Computed values

Crystal; Space group; Method; Result
Y4TeS3; P6_3/mmc, hexagonal; r²SCAN; "energy above the hull (EAH) 9 meV per atom; cohesive energy per atom 5.55 eV atom⁻¹; density of states at the Fermi level 0.33 per eV per atom; γ_bare 6.32 mJ/(mol K²); mass density 5.23 g/cm³; ΔH_f (incl. SOC) -2.093 eV atom⁻¹"
IrMgSb; Pnma, orthorhombic; r²SCAN; "energy above the hull (EAH) 89 meV per atom; cohesive energy per atom 4.17 eV atom⁻¹; density of states at the Fermi level 0.39 per eV per atom; γ_bare 2.79 mJ/(mol K²); mass density 9.80 g/cm³; ΔH_f (incl. SOC) -0.353 eV atom⁻¹"
SnIn2Au2; Cmcm, orthorhombic; r²SCAN; "energy above the hull (EAH) 32 meV per atom; cohesive energy per atom 3.19 eV atom⁻¹; density of states at the Fermi level 0.33 per eV per atom; γ_bare 3.95 mJ/(mol K²); mass density 10.12 g/cm³; ΔH_f (incl. SOC) -0.225 eV atom⁻¹"
Pt2Pd2NiFe4; C2/m, monoclinic; r²SCAN; "energy above the hull (EAH) 65 meV per atom; cohesive energy per atom 4.94 eV atom⁻¹; density of states at the Fermi level 0.60 per eV per atom; γ_bare 12.78 mJ/(mol K²); mass density 12.11 g/cm³; ΔH_f (incl. SOC) -0.168 eV atom⁻¹"
Ga2Pd5Mg12; C2/m, monoclinic; r²SCAN; "energy above the hull (EAH) 61 meV per atom; cohesive energy per atom 2.88 eV atom⁻¹; density of states at the Fermi level 0.32 per eV per atom; γ_bare 14.2 mJ/(mol K²); mass density 4.51 g/cm³"
La6RuZn5; Immm; r²SCAN; "energy above the hull (EAH) 30 meV per atom; cohesive energy per atom 3.42 eV atom⁻¹; density of states at the Fermi level 0.75 per eV per atom; γ_bare 21.1 mJ/(mol K²); mass density 6.80 g/cm³"
VRhAs; P-62m; r²SCAN; "energy above the hull (EAH) 32 meV per atom; cohesive energy per atom 4.91 eV atom⁻¹; density of states at the Fermi level 0.15 per eV per atom; γ_bare 1.08 mJ/(mol K²); mass density 8.60 g/cm³"
Ni5B2P; I4/mcm, tetragonal; r²SCAN; "energy above the hull (EAH) 32 meV per atom; cohesive energy per atom 5.24 eV atom⁻¹; density of states at the Fermi level 0.44 per eV per atom; γ_bare 8.24 mJ/(mol K²); mass density 7.80 g/cm³"
Sn4RuSc; I4/mcm, tetragonal; r²SCAN; "energy above the hull (EAH) 33 meV per atom; cohesive energy per atom 4.19 eV atom⁻¹; density of states at the Fermi level 0.47 per eV per atom; γ_bare 6.66 mJ/(mol K²); mass density 7.74 g/cm³; ΔH_f (incl. SOC) -0.293 eV atom⁻¹"
Rh3Sr3As2; Pnma, orthorhombic; r²SCAN; "energy above the hull (EAH) 42 meV per atom; cohesive energy per atom 4.24 eV atom⁻¹; density of states at the Fermi level 0.36 per eV per atom; γ_bare 6.72 mJ/(mol K²); mass density 6.62 g/cm³"
SnIn2PtIr2Y3; Amm2, orthorhombic; r²SCAN; "energy above the hull (EAH) 20 meV per atom; cohesive energy per atom 5.41 eV atom⁻¹; density of states at the Fermi level 0.72 per eV per atom; γ_bare 15.30 mJ/(mol K²); mass density 10.34 g/cm³; ΔH_f (incl. SOC) -0.916 eV atom⁻¹"
Cr8W; I4/mmm, tetragonal; r²SCAN; "energy above the hull (EAH) 74 meV per atom; cohesive energy per atom 3.91 eV atom⁻¹; density of states at the Fermi level 0.15 per eV per atom; γ_bare 3.24 mJ/(mol K²); mass density 8.39 g/cm³; ΔH_f (incl. SOC) 0.077 eV atom⁻¹"
Ga2Ru3W; P4/mmm, tetragonal; r²SCAN; "energy above the hull (EAH) 39 meV per atom; cohesive energy per atom 5.69 eV atom⁻¹; density of states at the Fermi level 0.59 per eV per atom; γ_bare 8.28 mJ/(mol K²); mass density 12.43 g/cm³; ΔH_f (incl. SOC) -0.258 eV atom⁻¹"
Rh7Fe; Fm-3m, cubic; r²SCAN; "energy above the hull (EAH) 0.0 meV per atom; cohesive energy per atom 5.41 eV atom⁻¹; density of states at the Fermi level 0.90 per eV per atom; γ_bare 16.96 mJ/(mol K²); mass density 11.84 g/cm³"
ZnAuAgPt; P4mm, tetragonal; r²SCAN; "energy above the hull (EAH) 81 meV per atom; cohesive energy per atom 3.64 eV atom⁻¹; density of states at the Fermi level 0.25 per eV per atom; γ_bare 2.40 mJ/(mol K²); mass density 14.85 g/cm³; ΔH_f (incl. SOC) -0.260 eV atom⁻¹"
AlFeMn; Pnma, orthorhombic; r²SCAN; "energy above the hull (EAH) 69 meV per atom; cohesive energy per atom 3.99 eV atom⁻¹; density of states at the Fermi level 0.37 per eV per atom; γ_bare 2.64 mJ/(mol K²); mass density 5.87 g/cm³"